Simulation summary

With DFT-r2SCAN, we obtain for CaZn2Si2 [#139] a density of 4.21 g/cm³. With r²SCAN+rVV10, we obtain for Ag2HgGeSe4 [#121] a density of 6.40 g/cm³.